DFT results

GGA-PBEsol run on hexagonal intermetallic ThIrSn [#189] finished: total spin moment per formula unit = 0.00 μB
r2SCAN+rVV10 run on orthorhombic Ba₂PdHO₂ [#71] finished: total spin moment per formula unit = 0.00 μB
GGA-PBEsol run on MnFe3Pt12 [Im-3m] (remark: not the ground state) finished: total spin moment per formula unit = 17.39 μB
r2SCAN+U run on CrVO4-type titanium(III) phosphate finished: total spin moment per formula unit = 0.00 μB
r2SCAN+rVV10 run on K7Sc15S18 [R-3] finished: total spin moment per formula unit = 0.00 μB
r²SCAN run on cubic NaZrMnH₆ (sodium zirconium manganese hydride) [#216] finished: total spin moment per formula unit = 0.00 μB
r²SCAN run on hexagonal ScZrCu₂As₃ (scandium zirconium copper arsenide) [#186] finished: total spin moment per formula unit = 0.00 μB
GGA-PBE run on tetragonal Ta₄Nb₂Si₃ (tantalum niobium silicide) [#140] finished: total spin moment per formula unit = 0.00 μB